With DFT-r2SCAN, we obtain for Sc2MnSi (Amm2) a mean Bader basin volume (Sc) of 12.6 Å³, a mean Bader basin volume (Mn) of 23.6 Å³ and a mean Bader basin volume (Si) of 26.6 Å³.

With DFT-r2SCAN, we obtain for Hf2Fe3Si4 (Cmce) a mean Bader basin volume (Hf) of 12.9 Å³, a mean Bader basin volume (Fe) of 12.6 Å³ and a mean Bader basin volume (Si) of 14.3 Å³.

With DFT-r2SCAN, we obtain for Pd7 Pt2 Sr3 (R-3m, rhombohedral) a mean Bader basin volume (Sr) of 17.7 Å³, a mean Bader basin volume (Pd) of 19.9 Å³ and a mean Bader basin volume (Pt) of 20.3 Å³.

With r²SCAN+rVV10, we obtain for Ba3 S8 Ta2 (P2/m, monoclinic) a mean Bader basin volume (Ba) of 26.2 Å³, a mean Bader basin volume (Ta) of 11.8 Å³ and a mean Bader basin volume (S) of 27.8 Å³.

Calculations on C7H7MgNO6 (C2/c) with r²SCAN+rVV10 yield a mean Bader basin volume (N) of 13.9 Å³, a mean Bader basin volume (H) of 3.1 Å³, a mean Bader basin volume (Mg) of 4.9 Å³, a mean Bader basin volume (C) of 8.1 Å³ and a mean Bader basin volume (O) of 16.6 Å³.

With DFT-r2SCAN, we obtain for B2 Mn1 Mo2 (P4/mbm, tetragonal) a mean Bader basin volume (Mo) of 12.8 Å³, a mean Bader basin volume (Mn) of 10.0 Å³ and a mean Bader basin volume (B) of 8.8 Å³.

With DFT-r2SCAN, we obtain for B4 Mo1 U1 (Cmmm, orthorhombic) a mean Bader basin volume (U) of 17.3 Å³, a mean Bader basin volume (Mo) of 12.7 Å³ and a mean Bader basin volume (B) of 8.3 Å³.

With DFT-r2SCAN, we obtain for PtZnSi (Pnma) a mean Bader basin volume (Pt) of 22.6 Å³, a mean Bader basin volume (Zn) of 12.6 Å³ and a mean Bader basin volume (Si) of 12.1 Å³.

With DFT-r2SCAN, we obtain for half-Heusler MnAuSb a mean Bader basin volume (Mn) of 14.2 Å³, a mean Bader basin volume (Au) of 24.8 Å³ and a mean Bader basin volume (Sb) of 26.9 Å³.

With r²SCAN+rVV10, we obtain for Co2MnNb4Se12 (C2/m) a mean Bader basin volume (Co) of 11.2 Å³, a mean Bader basin volume (Mn) of 13.4 Å³, a mean Bader basin volume (Nb) of 13.1 Å³ and a mean Bader basin volume (Se) of 26.3 Å³.

With DFT-r2SCAN, we obtain for LaY2ScO (P4/mmm) a mean Bader basin volume (La) of 31.1 Å³, a mean Bader basin volume (Y) of 25.0 Å³, a mean Bader basin volume (Sc) of 28.2 Å³ and a mean Bader basin volume (O) of 13.4 Å³.

With r²SCAN+rVV10, we obtain for PdTeIBr (P-1) a mean Bader basin volume (Pd) of 18.7 Å³, a mean Bader basin volume (Te) of 26.1 Å³, a mean Bader basin volume (I) of 35.7 Å³ and a mean Bader basin volume (Br) of 35.3 Å³.